Computed values

ScBi3O6 (No. 14) by r2SCAN => E_hull 72 meV per atom, cohesive energy per atom 4.65 eV per atom, mass density 8.71 g/cm³, ΔE_f with SOC -1.718 eV per atom
Mn2ZnBa6Cl6F12 (No. 147) by r²SCAN+U => E_hull 0.0 meV per atom, mass density 4.63 g/cm³
AuYO3 (No. 57) by r2SCAN => E_hull 0.0 meV per atom, cohesive energy per atom 5.29 eV per atom, mass density 8.29 g/cm³, ΔE_f with SOC -2.099 eV per atom
TiCrAgS4 (No. 24) by r2SCAN => E_hull 4 meV per atom, cohesive energy per atom 4.33 eV per atom, mass density 4.14 g/cm³
VFeO4 (No. 74) by r²SCAN+U => E_hull 38 meV per atom, mass density 4.52 g/cm³ [measured: VFeO4 (phase not stated): density = 3.65 g/cm³ (crystalline phase)]
KNaGdNbO5 (P4/nmm) by r2SCAN => E_hull 0.0 meV per atom, cohesive energy per atom 5.86 eV per atom, mass density 4.95 g/cm³
GdNaF4 (No. 141) by r2SCAN => E_hull 25 meV per atom, cohesive energy per atom 5.37 eV per atom, mass density 5.23 g/cm³
BiLi2CsI6 (No. 148) by r²SCAN+rVV10 => E_hull 40 meV per atom, cohesive energy per atom 2.62 eV per atom, mass density 4.16 g/cm³, ΔE_f with SOC -1.052 eV per atom
RbSc2InS4 (P-6m2) by r2SCAN => E_hull 58 meV per atom, cohesive energy per atom 4.63 eV per atom, mass density 3.71 g/cm³
NaCsGe2 (No. 14) by r2SCAN => E_hull 0.0 meV per atom, cohesive energy per atom 2.66 eV per atom, mass density 3.87 g/cm³
Na4HgP2 (R-3m) by r²SCAN+rVV10 => E_hull 0.0 meV per atom, cohesive energy per atom 2.22 eV per atom, mass density 3.27 g/cm³, ΔE_f with SOC -0.462 eV per atom
CuSO4 (No. 112) by r2SCAN => E_hull 110 meV per atom, cohesive energy per atom 4.14 eV per atom, mass density 3.45 g/cm³ [measured: CuSO4 (Pnma): cohesive energy = 2385.2 kJ/mol, or 4.1201 eV per atom (standard enthalpy of atomisation at 298 K); CuSO4 (chalcocyanite, Pnma): density = 3.89 g/cm³ (calculated from the cell, X-ray cell)]